DFT results

Cs2Zn2Cl3Br3 (P-6m2, no. 187) / DFT-PBE / unit cell volume 317.8 Å³ / number of formula units Z 1
SnF4 (Ccce, no. 68) / r2SCAN+rVV10 / unit cell volume (20 atoms) 232.0 Å³
PtNiAl2 (I-4m2) / DFT-PBEsol / unit cell volume 105.2 Å³ / number of atoms in the cell 8 / volume per atom 13.15 Å³
AlGa3P4 (P-43m, no. 215) / GFN1-xTB (tight binding) / unit cell volume 177.7 Å³ / number of formula units Z 1 / volume per atom 22.21 Å³
WOCl2 (C2/m, no. 12) / rev-vdW-DF2 / unit cell volume 304.9 Å³ / number of atoms in the cell 16
AgPO3 (R32, no. 155) / DFT-PBE / unit cell volume (hexagonal axes) 1898 Å³ / number of atoms in the cell 45
Pb2MnNbO6 (P21/c, no. 14) / r2SCAN+rVV10 / unit cell volume (20 atoms) 253.4 Å³
VS2 (Fd-3m, no. 227) / MS-PBEl / unit cell volume (48 atoms) 870.4 Å³